Crystal & Symmetry & System & Functional & Remark & Result \\
\hline
rutile HfO2 & P42/mnm & Co on Hf's site & r²SCAN with HSE06 band edges & further charges may be stable & unpaired electron count at charge +2 3; unpaired electron count at charge 0 1; unpaired electron count at charge -1 4; unpaired electron count at charge -2 3; unpaired electron count at charge -3 2 \\
TlTaS3 & Pnma & N on S's site, site 4c at 0.48 0.25 0.1 & r²SCAN with HSE06 band edges & further charges may be stable & unpaired electron count at charge 0 1; unpaired electron count at charge -1 0.00 \\